PbC₄O₄ in I4₁/amd by DFT (r2SCAN) -> electron effective mass 1.30 m_e
WAlN₃ in Pmc2₁ by HSE06+BSE -> binding energy of the lowest zero-momentum exciton 0.466 eV, lowest dipole-allowed exciton energy 2.161 eV
CrInF₃ in P1̄ by r2SCAN+U+rVV10 -> hull distance 154 meV atom⁻¹, mass per unit volume 4.80 g/cm³
Al₃MgCa₂ in R3̄m by DFT (r2SCAN) -> principal component of the electric field gradient at the calcium site 0.82 ×10²¹ V/m², electric field gradient asymmetry η at the calcium nucleus 0.00, absolute value of eQV_zz/h at the calcium nucleus 0.804 MHz, Ca NQR frequency ν_NQR (highest line) 0.172 MHz, principal component of the electric field gradient at the magnesium site -0.18 ×10²¹ V/m², electric field gradient asymmetry η at the magnesium nucleus 0.00
quartz-type BAsO4 in P3121, electrons by HSE06 + spin-orbit coupling -> (S²σ/τ)_max at room temperature 3.1 ×10¹⁰ W/(m K² s), (S²σ/τ)_max at T = 600 K 8.5 ×10¹⁰ W/(m K² s), (S²σ/τ)_max at T = 900 K 14 ×10¹⁰ W/(m K² s)
Hg₂AgI₅ in P1 by hybrid DFT (HSE06) -> calculated band gap 2.48 eV
CaMoO4 in I41/amd, at 300 K by DFT (r2SCAN) -> third-order force as a percentage of the second-order force for classical thermal displacements 14, percentage contribution of four-phonon processes to the scattering of heat-carrying phonons 19, wave-like tunneling share of κ_L in percent 16
MoVC in P3m1 by DFT (r2SCAN) -> unscreened Drude plasma energy 5.24 eV, unscreened plasma energy (minimum over polarisation directions) 4.96 eV, lowest plasmon excitation energy 11.08 eV, percentage of solar radiation absorbed by an opaque slab 41 %, VLT (10 nm film) 18 %, energy width ΔE of the hyperbolic window 0.00 eV
Pt₃RhSr₂Sb₄ in P4̄m2 by DFT (r2SCAN) -> 400–700 nm absorption cross section per volume of a sphere in water in the small-particle limit 25 μm²/μm³, 700–1350 nm absorption cross section per volume of a sphere in water in the small-particle limit 6.6 μm²/μm³
Ag₂SrP₄O₁₂ in P4/nbm, temp. 600 K by DFT (r2SCAN) -> κ_L along a in a single 100 nm grain 1.0 W/(m·K), κ_L ∥ b (within one 100 nm grain) 1.0 W/(m·K), phonon thermal conductivity in the c direction inside one 100 nm grain 1.0 W/(m·K)
CrSeS in P2₁/m by r2SCAN+rVV10 -> principal component of the electric field gradient at the chromium site -0.80 ×10²¹ V/m², electric field gradient asymmetry η at the chromium nucleus 0.17, absolute value of eQV_zz/h at the chromium nucleus 2.91 MHz, Cr NQR frequency ν_NQR (highest line) 1.46 MHz, principal component of the electric field gradient at the selenium site -5.56 ×10²¹ V/m², electric field gradient asymmetry η at the selenium nucleus 0.43
K2TiHF7 in P21/m by DFT (r2SCAN) -> strongest IR peak position 3262 cm⁻¹, integrated intensity of the strongest infrared absorption band 1872 km/mol, sum of infrared (IR) band intensities 5047 km/mol, highest infrared-active longitudinal optical mode frequency 3305 cm⁻¹